monoclinic Sc<sub>2</sub>InAl<sub>2</sub>N<sub>5</sub> (C2/m, no. 12)
functional: PET-MAD-S 1.6 (machine-learned potential)
volume: 10.4 Å³ per atom

orthorhombic Ti<sub>3</sub>O<sub>3</sub>N<sub>2</sub> (Cmcm, no. 63), Cr atom occupying a Ti lattice site, site 8f at 0 0.14 0.55, in equilibrium with the phases into which the crystal would decompose
functional: r²SCAN with HSE06 band edges
formation energy with Fermi level at valence band top (charge +2): -0.51 eV
formation energy with Fermi level at valence band top (charge 0): 1.17 eV
formation energy with Fermi level at valence band top (charge -1): 2.53 eV

FeAl (P4/mmm)
functional: r²SCAN
magnetic moment: 0.00 μB per atom

rhombohedral Mg<sub>4</sub>Pd<sub>3</sub>Cd (R-3m, no. 166)
functional: GGA-PBEsol
elastic constant C33: 161.9 GPa
elastic constant C44: 27.55 GPa
Poisson's ratio (Hill average): 0.349
longitudinal speed of sound in a polycrystal: 4.400 km/s
transverse speed of sound in a polycrystal: 2.118 km/s
elastic Debye temperature: 278.0 K